crystal  space group  case  functional  remark  result
Zn5SeS4  I-4m2  F on Se's site, in the growth that favours it most  r2SCAN with HSE06 band edges  -  defect formation energy E^f for a mid-gap Fermi level 0.91 eV
Cs2YBiTe  Pbcm  -  DFT-r2SCAN  -  calculated density 4.42 g/cc; energy relative to the most stable decomposition products 110 meV/atom; cohesive energy 3.09 eV atom⁻¹
beta-SnS  -  hole transport  r2SCAN + spin-orbit coupling  The undoped crystal's own electrons and holes change the coefficient by 10 μV/K or more up to 10¹⁸ per cm³ at 600 K and up to 10¹⁹ at 900 K, and the second set's often at heavier doping and lower temperature too. Those values hang on the gap, and on giving electrons and holes the same relaxation time. r2SCAN usually makes a gap too narrow. HSE06 gives these bands a gap of 0.55 eV  thermoelectric power (TEP) at 600 K with doping of 1e+18 per cubic centimetre 277 μV K⁻¹; thermoelectric power (TEP) at 600 K with doping of 1e+19 per cubic centimetre 258 μV K⁻¹; thermoelectric power (TEP) at 600 K with doping of 1e+20 per cubic centimetre 122 μV K⁻¹
monoclinic Zr2NiAs  #11  -  DFT-r2SCAN  -  modulus of rigidity (G) 82 GPa; E-modulus 208 GPa
monoclinic KTl2TaO4  #8  -1.5% (001) biaxial strain, out-of-plane dimension fixed  AK13  -  mean high-frequency relative permittivity 3.558; n∞ (orientational average) 1.886
tetragonal Zn4TeSe2S  #121  hole transport  HSE06 + spin-orbit coupling  -  peak relaxation-time-normalized power factor at 300 K with S at least 100 μV K⁻¹ in absolute value 6.8 ×10¹⁰ W/(m K² s)
trigonal Cs2PtC2(10-10)/tetragonal CuGaSe2(103)  -  -  r2SCAN+rVV10  -  interfacial work of separation 0.47 J/m^2; shortest nearest-neighbour distance across the interface 3.35 Å; dipole potential step across the interface -3.15 eV
rhombohedral CdHg3ZnSe5  #160  -  PET-OMat-S (machine-learned potential)  -  lowest zone-centre optic mode frequency (negative when imaginary) 19.28 cm-1; κl,avg (300 K) 0.910 W/mK; lattice thermal conductivity perpendicular to the c axis at 300 K 1.012 W/mK; average κL at 300 K (isotopically pure) 0.915 W/mK
tetragonal Li2GeBr4  #139  -  DFT-PBEsol  -  formation enthalpy -1.06 eV atom⁻¹
monoclinic Ba3As14  #14  carbon substitutional on arsenic, Wyck. 4e, frac. coords [0.29, 0.5, 0.19]  DFT-HSE06  -  (+1/+3) defect level above the top of the valence band 0.17 eV; (+1/+3) defect level below the bottom of the conduction band 1.59 eV; (-1/+1) defect level above the top of the valence band 0.66 eV; (-1/+1) defect level below the bottom of the conduction band 1.09 eV
monoclinic CuZr2O5  #5  -  DFT-r2SCAN  -  magnetization M 0.03 μB per atom
SbTeSe  C2/m  -  r2SCAN+rVV10  -  optical dielectric constant (real part, 633 nm) 27; optical dielectric constant (imaginary part, 633 nm) 12